DFT results

[DFT-r2SCAN] YAg2InO4 (P-3m1): lattice vibrational free energy at 50 K = 52 meV atom⁻¹, lattice vibrational free energy at 100 K = 48 meV atom⁻¹, lattice vibrational free energy at 200 K = 33 meV atom⁻¹, lattice vibrational free energy at 298 K = 9 meV atom⁻¹, lattice vibrational free energy at 600 K = -102 meV atom⁻¹, lattice vibrational free energy at 1000 K = -307 meV atom⁻¹